Calculated properties

crystal & space group & functional & result \\
\hline
HfAs & Cmcm & r²SCAN & unit cell volume 462.7 Å³; number of atoms in the cell 24 \\
TaSTe & P6̄m2 & PBE+D3(BJ) & unit cell volume 128.6 Å³; number of formula units Z 2 \\
ordered Cd₀.₅Hg₀.₅S₀.₅Se₀.₅ & R3m & GGA-PBEsol & unit cell volume (hexagonal axes, 12 atoms) 321.4 Å³ \\
YScS₃ & Cmcm & PET-OMat-S (machine-learned potential) & unit cell volume 415.2 Å³; number of formula units Z 4 \\
rock-salt LuS & - & MACE-MPA-0 (machine-learned potential) & unit cell volume (8 atoms) 157.8 Å³ \\
Mo₂NbVSe₈ & Pmm2 & r²SCAN+D3(BJ) & unit cell volume (12 atoms) 249.2 Å³ \\
SnGe3F8 & C2 & GGA-PBEsol & unit cell volume 387.6 Å³; number of atoms in the cell 24 \\
FeInIrS₅ & P1̄ & r²SCAN+rVV10 & unit cell volume 1788 Å³; number of atoms in the cell 96 \\